Simulation summary

1. AgSbS$_{3}$ in R$\bar{3}$, #148: r2SCAN and r2SCAN+rVV10 static permittivity 14.7
2. AgGe2SiP4 in Fmm2: SevenNet-0 (machine-learned potential) (remark: doubtful: it relaxed to a cell whose proportions differ from the given one's by over 8%) volume 21.3 Å³/atom
3. Zn$_{2}$ZrHf in P4/mmm, #123: DFT (r2SCAN) shear modulus 54.8 GPa, Young's modulus 143 GPa, Poisson ratio 0.30, density 9.24 g/cm³, hydrostatic bulk modulus 120 GPa, universal anisotropy index 1.6
4. BaMgC$_{2}$O$_{6}$ in R$\bar{3}$, #148, barium vacancy: r2SCAN with HSE06 band edges (remark: further charges may be stable) transition level above valence band (-1/-2) 1.96 eV, transition level below conduction band (-1/-2) 4.30 eV
5. C$_{7}$H$_{8}$O$_{2}$S$_{2}$ in P2$_{1}$/c, #14: DFT (r2SCAN) r2SCAN gap without the coupling 2.72 eV
6. InCaBaN in Cmcm, #63: r2SCAN+rVV10 interband ε2 (0.5 eV) 22, interband ε2 (0.75 eV) 3.6, interband ε2 (1 eV) 5.7, interband ε2 (1.25 eV) 6.1, interband ε2 (1.5 eV) 6.8, interband ε2 (2 eV) 10
7. BiIn2GaS6 in C2/c: r2SCAN+rVV10 energy above hull 92 meV/atom, cohesive energy 3.56 eV/atom, density 4.66 g/cm³, formation energy with spin-orbit coupling -0.590 eV/atom
8. Fe4Ni3 in I4/mmm: DFT (r2SCAN) states at the Fermi level per eV per atom of its element (Fe 3d) 0.68, states at the Fermi level per eV per atom of its element (Ni 3d) 0.99
9. Ga$_{4}$Cu$_{2}$Ca$_{3}$ in C2/m, #12: DFT (r2SCAN) interband ε2 (3 eV) 8.3, interband ε2 (5 eV) 5.1
10. Al$_{2}$GaInN$_{3}$As in Cm, #8: DFT-PBEsol lowest optical phonon at the zone centre (negative if imaginary) 118.7 cm⁻¹
11. NaBaCuF6 in P312: r2SCAN shifted to the HSE06 gap refractive index at long wavelengths 1.51, electronic permittivity 2.28, refractive index at 589 nm 1.53, birefringence at long wavelengths 0.007, birefringence at 589 nm 0.008, Abbe number 28
12. Ni$_{4}$RuHf in F$\bar{4}$3m, #216: DFT (r2SCAN) (remark: doubtful: it includes the strain energy of another functional's geometry) energy of formation -0.28 eV/atom
13. ZrGe$_{2}$O$_{6}$ in C2/c, #15: DFT (r2SCAN) shear modulus 46.2 GPa, Young's modulus 117 GPa, Poisson ratio 0.27, density 4.32 g/cm³, hydrostatic bulk modulus 85.2 GPa, universal anisotropy index 0.38
14. D019 SnNi$_{3}$: DFT (r2SCAN) states at Fermi level with spin-orbit coupling 0.51 per eV per atom
15. Al$_{5}$Ir$_{6}$Mn in Cmmm, #65, (001) surface, a half layer of Al termination above 3 Ir: DFT (r2SCAN) work function 4.22 eV
16. Tb2Si2O7 in P-1: r2SCAN shifted to the HSE06 gap refractive index at 589 nm (at 33° from c) 1.78, refractive index at 589 nm (at 18° from b) 1.79, refractive index at 589 nm (at 38° from a) 1.81
17. PbCuTm in P6$_{3}$mc, #186: DFT (r2SCAN) field gradient Vzz (Cu) -0.36 ×10²¹ V/m², field gradient's asymmetry (Cu) 0.00, quadrupole coupling size (Cu) 1.94 MHz, highest NQR line (Cu) 0.969 MHz, field gradient Vzz (Pb) 14.2 ×10²¹ V/m², field gradient's asymmetry (Pb) 0.00
18. TaIrO$_{4}$ in I4$_{1}$md, #109: DFT (r2SCAN) nearest neighbours (Ta–O) 1.92 Å, nearest neighbours (Ir–O) 1.99 Å
19. YNi$_{2}$(111) on top of Ru(0001), fit 2: r2SCAN+rVV10 shortest distance across 2.44 Å
20. BaCu2HfSe4 in I222: DFT-PBEsol mean electron mass 0.48 m_e
21. CuRhNi in P2$_{1}$/m, #11: r2SCAN with spin–orbit coupling spin magnetisation 0.43 T
22. Ti2AgNiAl2 in P-6m2: hybrid DFT (HSE06) theoretical band gap 0.00 eV
23. BiO$_{2}$(111) on top of Ag$_{3}$AsS$_{4}$(010): r2SCAN+rVV10 work of separation 0.805 J/m², shortest distance across 1.58 Å, interface dipole 0.686 eV
24. Ca$_{2}$IClF$_{2}$ in P4mm, #99: r2SCAN+rVV10 electron density of states mass 0.86 m_e, effective density of conduction states at 300 K 2e+19 per cm³, distance to the next conduction band 0.00 eV, hole mass 0.83 m_e, hole density of states mass 4.8 m_e, effective density of valence states at 300 K 2.6e+20 per cm³
25. monoclinic FeAsO4 in P21/c: hybrid DFT (HSE06) theoretical band gap 4.11 eV
26. Tl2Ga2Se3S in Aea2: an optimally tuned hybrid with spin-orbit coupling theoretical band gap 1.45 eV
27. Sn$_{3}$Ce in Pm$\bar{3}$m, #221, (110) surface, a half layer of CeSn termination above 2 Sn: DFT (r2SCAN) surface energy 0.74 J/m2
28. GaPt$_{6}$Nb in P4/mmm, #123: r2SCAN with the coupling to phonons Sommerfeld coefficient γ in r2SCAN 4.46 mJ/(mol K²)
29. NiCu$_{2}$SiO$_{5}$ in C2/m, #12: r2SCAN+U electron density of states mass 9.9 m_e, effective density of conduction states at 300 K 7.8e+20 per cm³, distance to the next conduction band of its spin 0.02 eV, hole mass 4.7 m_e, hole density of states mass 5.7 m_e, effective density of valence states at 300 K 3.4e+20 per cm³
30. WLuC$_{2}$ in R$\bar{3}$m, #166: DFT (r2SCAN) net moment 0.00 μB/atom
31. TaLiCs$_{2}$Se$_{4}$ in Fddd, #70: r2SCAN+rVV10 field gradient Vzz (Se) 1.42 ×10²¹ V/m², field gradient's asymmetry (Se) 0.42
32. RbPd3O6 in C2/m: DFT (r2SCAN) bulk modulus 55 GPa